## Ti3Zn2Ga (space group P4/mmm), +0.75% biaxial strain in the (001) plane
PBEsol results
lowest Γ-point phonon frequency excluding acoustic modes (imaginary reported as negative): 108.1 cm⁻¹

## Y3NiAg2 (space group P4/mmm)
MACE-MPA-0 (machine-learned potential) results
lowest Γ-point phonon frequency excluding acoustic modes (imaginary reported as negative): 53.06 cm⁻¹